Simulation summary

Nb1 Pb1 S2 in P63/mmc, #194 by PBEsol, quasi-harmonic to first order → PBEsol linear thermal expansion coefficient along the c axis at 300 K 10.3 ×10⁻⁶ K⁻¹
Al2 Be2 Y1 in I4/mmm, #139 by PBEsol, quasi-harmonic to first order → PBEsol linear thermal expansion coefficient along the c axis at 300 K 7.4 ×10⁻⁶ K⁻¹